Calculated properties

At the DFT (r2SCAN) level, F substituting for S in NbS (space group P-3m1) (1 in 18) (remark: doubtful: a label or description may not fit the structure that was computed) shows a mean dopant–neighbour distance over the 6 closest atoms of 2.619 Å.